r²SCAN run on KIrSe2 in R-3m (remark: without LO-TO splitting) finished: top optical phonon = 216 cm⁻¹
PET-OMAD-S (machine-learned potential) run on Au2Al3 in P-3m1 (remark: without LO-TO splitting) finished: top optical phonon = 270 cm⁻¹
r²SCAN run on HfF4 in P21/c (remark: without LO-TO splitting) finished: top optical phonon = 664 cm⁻¹
PET-OMat-S (machine-learned potential) run on Hg7S4Te3 in R3m (remark: without LO-TO splitting) finished: top optical phonon = 256 cm⁻¹
GGA-PBEsol run on Pd2CuSn4 in R-3m, +0.8% equibiaxial strain in (10-10) (remark: without LO-TO splitting) finished: top optical phonon = 215 cm⁻¹
r²SCAN run on Li2Al2Si3O10·2H2O in Fdd2 (remark: without LO-TO splitting) finished: top optical phonon = 3736 cm⁻¹
PET-OMat-S (machine-learned potential) run on MnPd2Al4 in R-3m (remark: without LO-TO splitting) finished: top optical phonon = 317 cm⁻¹
HSE run on delta-Al3Ni2 in P-3m1, +2.25% shear strain between [0001] and [11-20] (remark: without LO-TO splitting) finished: top optical phonon = 379 cm⁻¹
r²SCAN run on CaTi5O11 in Pnma (remark: without LO-TO splitting) finished: top optical phonon = 917 cm⁻¹
r²SCAN+U run on Cu2NiO4 in I41/a (remark: without LO-TO splitting) finished: top optical phonon = 687 cm⁻¹
r²SCAN run on Zr2Ni2Sn in P42/mnm (remark: without LO-TO splitting) finished: top optical phonon = 252 cm⁻¹
SG4 run on Mg2SiGeSb4 in I-4 (remark: without LO-TO splitting) finished: top optical phonon = 337 cm⁻¹
MACE-MPA-0 (machine-learned potential) run on Pd2Mg3 in P-3m1 (remark: without LO-TO splitting) finished: top optical phonon = 260 cm⁻¹
r²SCAN+U run on LiTiSi2O6 pyroxene (remark: has imaginary modes; without LO-TO splitting) finished: top optical phonon = 1093 cm⁻¹
rVV10 run on VP2S6 in R3 (remark: without LO-TO splitting) finished: top optical phonon = 538 cm⁻¹
r²SCANh run on CaGa4O7 in C2/c (remark: without LO-TO splitting) finished: top optical phonon = 820 cm⁻¹
GGA-PBEsol run on LuScAu2O6 in P2/m, +1.5% equibiaxial strain in (100) (remark: without LO-TO splitting) finished: top optical phonon = 745 cm⁻¹
PET-OMat-S (machine-learned potential) run on Zr6ZnSb2 in P-62m (remark: without LO-TO splitting) finished: top optical phonon = 252 cm⁻¹
HSEsol run on L12 TiAl3 in Pm-3m (remark: without LO-TO splitting) finished: top optical phonon = 361 cm⁻¹
r²SCAN run on Ba2CaIn2O6 in I4/mmm (remark: without LO-TO splitting) finished: top optical phonon = 603 cm⁻¹
r²SCAN+rVV10 run on Zn3In2F8 in C2/m (remark: without LO-TO splitting) finished: top optical phonon = 428 cm⁻¹
r²SCAN+rVV10 run on SnBiO2Cl in I4mm (remark: without LO-TO splitting) finished: top optical phonon = 447 cm⁻¹
GGA-PBEsol run on NbW2Ge2Si4 in I4mm (remark: without LO-TO splitting) finished: top optical phonon = 420 cm⁻¹
rVV10 run on CuAlTe2 in Pm, at p = 1.5 GPa (remark: without LO-TO splitting) finished: top optical phonon = 328 cm⁻¹